DFT results

With r²SCAN, we obtain for orthorhombic Rb2LiAsO4 in Cmc2_1 an electrons per atom (filled shells, O 2p) of 5.1 and a band centre from the valence band top (filled shells, O 2p) of -1.53 eV.

With r²SCAN, we obtain for orthorhombic YRuSn2 in Cmcm (remark: metallic, and in good metals electrons carry most of the heat) a bulk over shear modulus of 2.22, a longitudinal sound speed of 4.59 km/s, a transverse sound speed of 2.44 km/s, a mean sound speed of 2.72 km/s, a Debye temperature of 291 K and a minimum lattice thermal conductivity of 0.68 W/(m K).

With r2SCAN with HSE06's shift, we obtain for amorphous indium tin zinc tungsten oxide (Sn/(In+Sn+Zn+W) = 0.25, Zn/(In+Sn+Zn+W) = 0.19, W/(In+Sn+Zn+W) = 0.06) (remark: a learned potential made the glass) a computed Tauc gap of 2.456 eV and a refractive index at 633 nm of 2.121.

With r²SCAN, we obtain for the trigonal LaAl2Ge2(10-10) surface in P-3m1 (outermost layer half a plane of La, subsurface AlGe) a surface energy of 1.05 J/m².

With r²SCAN, we obtain for tetragonal ScNiRu2C in P4/mmm a wavelength (dip in reflectance) of 490 nm and a reflectance (dip in reflectance) of 48 %.

Calculations on tetragonal Ti3Ni12Si in P4/mmm with r²SCAN yield a reflectance (450 nm) of 66 %, a reflectance (550 nm) of 62 %, a reflectance (633 nm) of 67 % and a reflectance (650 nm) of 67 %.

Calculations on orthorhombic SrTaO3 in Imma with GAM yield a density of states within about 0.4 eV of the Fermi level of 0.261 states/eV per atom.

Calculations on orthorhombic RuOCl2 in Immm (pressurized to 6 GPa) with r2SCAN+rVV10 yield a density of states within about 0.2 eV of the Fermi level of 0.237 states/eV per atom and a mean Fermi velocity of 7.388 10⁵ m/s.

With Boltzmann transport in two models of scattering (r2SCAN's bands fitted to HSE06's, with spin-orbit coupling), we obtain for Ag2ZnSnTe4 in I-4 (temperature: 900, bands: hse06, doping: 19) a two-signed Seebeck coefficient at 900 K of -76 μV/K.

With r²SCAN, we obtain for tetragonal VCuSi2 in P4/nmm a states at the Fermi level of 0.18 per eV per atom.

Calculations on tetragonal BaPdPtIn2 in P4/nmm with r²SCAN yield a volume of 24.6 Å³ per atom.

With r²SCAN, we obtain for the (11-1) surface of TiGeSi in C2/c (ending in Ge over Si) a tensile surface stress averaged over directions of 1.9 N/m.

With r²SCAN, we obtain for tetragonal YZn2Ge in P4/mmm an electrons per atom (filled shells, Y 4d) of 2.8, a band centre from the Fermi level (filled shells, Y 4d) of -2.51 eV, an electrons per atom (filled shells, Zn 3d) of 10, a band centre from the Fermi level (filled shells, Zn 3d) of -7.48 eV, an electrons per atom (filled shells, Ge 4s) of 1.5 and a band centre from the Fermi level (filled shells, Ge 4s) of -8.57 eV.

With r²SCAN, we obtain for a neutral P-on-As antisite (site 1 of 2) in Ga7PAs2Sb4 in Imm2 (28-atom cell, from the pure elements) a formation energy of 0.04 eV.

With r²SCAN, we obtain for CaLa2N2 in Immm a site moments (Ca) of 0.03 μB and a site moments (La) of 0.04 μB.

Calculations on trigonal Zr3TiV2C6 in P3m1 (constrained to the Ta3TiV2C6 lattice) with LDA yield a density of states within about 0.4 eV of the Fermi level of 0.337 states/eV per atom.

With r²SCAN, we obtain for hexagonal VMnP in P-62m a states at the Fermi level per eV per atom of its element (V 3d) of 0.90, a states at the Fermi level per eV per atom of its element (Mn 3d) of 0.48 and a states at the Fermi level per eV per atom of its element (P 3p) of 0.059.

Calculations on orthorhombic DyNiSn in Pnma with r²SCAN yield a mean interband ε2 from 800 to 2500 nm of 20.

With r²SCAN, we obtain for cubic TaRh2Cu in Fm-3m a states at the Fermi level of 0.23 per eV per atom.

With AM05, we obtain for tetragonal Rb2HfBrI5 in I4mm (remark: doubtful) an electron effective mass of 1.08 electron masses.

With r²SCAN, we obtain for monoclinic CdZnS2 in Cm an electron density of states mass of 0.18 m_e, an effective density of conduction states at 300 K of 1.9e+18 per cm³, a distance to the next conduction band of 1.42 eV, a hole mass of 0.76 m_e, a hole density of states mass of 1.1 m_e and an effective density of valence states at 300 K of 3.1e+19 per cm³.

With r2SCAN with HSE06 band edges, we obtain for antisite calcium on the hafnium sublattice in perovskite calcium hafnium sulfide (remark: further charges may be stable) an emission width at 300 K (electron capture at charge -1) of 0.47 eV.

With r²SCAN, we obtain for SrAg3Ge in I4mm a resistivity times mean free path along worst axis of 22.2 ×10⁻¹⁶ Ω m².

Calculations on holes in the valence band of monoclinic Sr2P2S6 in P2_1/c with r2SCAN+SOC yield a Seebeck coefficient at 300 K (doping 1e+18 per cm³) of 664 μV/K, a Seebeck coefficient at 300 K (doping 1e+19 per cm³) of 466 μV/K, a Seebeck coefficient at 300 K (doping 1e+20 per cm³) of 270 μV/K and a Seebeck coefficient at 300 K (doping 1e+21 per cm³) of 92 μV/K.

With r²SCAN, we obtain for La4TiAsTe2 in P2/m a computed band gap of 0.00 eV.

With r²SCAN, we obtain for ScRhAs in Pnma a computed band gap of 0.00 eV.

Calculations on rhombohedral Na3MgIn3Br8 in R-3m with r2SCAN+rVV10 yield a quadrupole coupling size (Mg) of 0.169 MHz, a highest NQR line (Mg) of 0.051 MHz, a field gradient Vzz (In) of -3.01 ×10²¹ V/m², a field gradient's asymmetry (In) of 0.53, a quadrupole coupling size (In) of 56.2 MHz and a highest NQR line (In) of 9.14 MHz.

Calculations on a sulfur dopant on an arsenic site (site 3 of 3) in orthorhombic In4Ga4As3Sb5 in Pmm2 (1/6 substitution) with LDA yield a computed gap between filled and empty levels of 0.000 eV.

Calculations on monoclinic Cd2PdNpO6 in C2/m with HSE06 yield a computed band gap of 2.37 eV.

With r2SCAN+rVV10, we obtain for the WTe2 (001)/cubic CdSe (110) interface a shortest distance across of 3.62 Å and an interface dipole of -0.205 eV.

Calculations on hexagonal Ti10Ga3Sb3 in P-62m with r²SCAN yield an interband ε2 (0.5 eV) of 48, an interband ε2 (0.75 eV) of 35, an interband ε2 (1 eV) of 32, an interband ε2 (1.25 eV) of 33, an interband ε2 (1.5 eV) of 30 and an interband ε2 (2 eV) of 21.

Calculations on strontianite (strontium carbonate) in Pnma with r²SCAN yield a rms displacement at 298 K (Sr, a) of 0.093 Å, a rms displacement at 298 K (Sr, b) of 0.084 Å, a rms displacement at 298 K (Sr, c) of 0.085 Å, a rms displacement at 298 K (C, a) of 0.087 Å, a rms displacement at 298 K (C, b) of 0.083 Å and a rms displacement at 298 K (C, c) of 0.089 Å.